First-principles data

hybrid DFT (HSE06) run on monoclinic hafnium(IV) oxide (space group P2₁/c), point defect N(O), site 4e at 0.43 0.17 0.66 finished: 300 K emission peak width (FWHM) for capture of a CBM electron by the 0 charge state = 0.70 eV
hybrid DFT (HSE06) run on Ga7BN8 (space group Cm), Cr on Ga's site, site 4b at 0.34 0.24 0.17 finished: 300 K emission peak width (FWHM) for capture of a CBM electron by the +1 charge state = 0.65 eV
r²SCAN+rVV10 with HSE06 band edges run on antifluorite disodium selenide, substitutional vanadium on the Na site finished: 300 K emission peak width (FWHM) for capture of a CBM electron by the +2 charge state = 0.46 eV
r²SCAN with HSE06 band edges run on double perovskite Sr₂CaWO₆ (space group P2₁/c), point defect La(Sr) (remark: further charges may be stable) finished: emission bandwidth at room temperature for hole capture by a center of charge 0 = 0.66 eV
r²SCAN with HSE06 band edges run on O9 P2 Sr2 Ti1 (space group Cc), point defect Cl(O), site 4a at 0.0 0.21 0.0 (remark: further charges may be stable) finished: emission bandwidth at room temperature for hole capture by a center of charge 0 = 0.70 eV
r²SCAN with HSE06 band edges run on wolframite-type magnesium molybdate, point defect C(O), site 4g at 0.28 0.39 0.06 (remark: further charges may be stable) finished: emission bandwidth at room temperature for hole capture by a center of charge +3 = 0.66 eV
r²SCAN with HSE06 band edges run on clinopyroxene magnesium metagermanate, point defect Al(Ge) finished: 300 K emission peak width (FWHM) for capture of a CBM electron by the 0 charge state = 0.72 eV
r²SCAN+rVV10 with HSE06 band edges run on Au2 K2 S4 Sn1 (space group P1̄), point defect Au(K), site 2i at 0.21 0.19 0.58 finished: emission bandwidth at room temperature for hole capture by a center of charge -2 = 0.36 eV